Within DFT (PBE), CrBaSb$_2$ (space group I4/mmm, tetragonal) is found to have a unit-cell volume (16 atoms) of 484.0 Å³.
AlHf$_4$N$_3$ (space group P6$_3$/mmc, hexagonal) was studied in DFT (PBE), where its cell volume V equals 219.5 Å³, its number of formula units Z equals 2 and its volume per atom equals 13.72 Å³.
Within DFT (r2SCAN), Zn$_2$Hg$_3$BeTe$_6$ (space group Cm, monoclinic) is found to have a unit-cell volume (24 atoms) of 742.1 Å³.
Within MACE-MPA-0 (machine-learned potential), ordered Sn$_{0.5}$Ge$_{0.5}$Ga$_2$Se$_4$ (space group R3m, rhombohedral) is found to have a unit-cell volume (hexagonal axes, 42 atoms) of 1075 Å³ and a volume per atom of 25.58 Å³.